Computed values

SevenNet-l3i5 (machine-learned potential) run on SrAg4Bi2 (R-3m, rhombohedral) finished: volume of the unit cell (hexagonal axes) = 528.4 Å³, number of formula units Z = 3, volume per atom = 25.16 Å³
PET-OMat-S (machine-learned potential) run on K4BeP2 (R-3m) finished: unit cell volume (hexagonal axes, Z = 3) = 686.9 Å³
r2SCAN+SOC run on SrCa2Ag (P4mm, tetragonal) finished: cell volume (4 atoms) = 145.5 Å³
DFT-r2SCAN run on ReB3 (P-6m2, hexagonal) finished: unit cell volume (Z = 1) = 33.60 Å³